{"compound": "Fe8Al3", "space_group": "R-3m, No. 166", "method": "r2SCAN+rVV10", "volume of the conventional unit cell (hexagonal axes, Z = 3) [Å³]": 397.3, "volume per atom [Å³]": 12.04}
{"compound": "Cu3Al4", "space_group": "R-3m, No. 166", "method": "EAM (force field)", "volume of the conventional unit cell (hexagonal axes, 21 atoms) [Å³]": 279.4}
{"compound": "TaRhGe", "space_group": "Pnma, No. 62", "method": "r2SCAN meta-GGA", "volume of the conventional unit cell (12 atoms) [Å³]": 182.8}
{"compound": "LiNbCo2B8", "space_group": "Amm2, No. 38", "method": "r2SCAN meta-GGA", "volume of the conventional unit cell (Z = 2) [Å³]": 196.1}
{"compound": "Au2HfAl", "space_group": "Fm-3m, No. 225", "method": "r2SCAN+rVV10", "volume of the conventional unit cell (Z = 4) [Å³]": 281.0}
{"compound": "WCo2Ni", "space_group": "I4/mmm, No. 139", "method": "EAM (force field)", "remark": "doubtful: it relaxed to a cell whose proportions differ from the given one's by over 8%", "volume of the conventional unit cell (Z = 2) [Å³]": 96.67}
{"compound": "K2Na2ThS4", "space_group": "C2/m, No. 12", "method": "DFT (PBEsol)", "volume of the conventional unit cell [Å³]": 528.5, "number of atoms in the cell": 18}
{"compound": "delta-UO3", "method": "DFT-LDA", "volume of the conventional unit cell [Å³]": 69.12, "number of formula units Z": 1}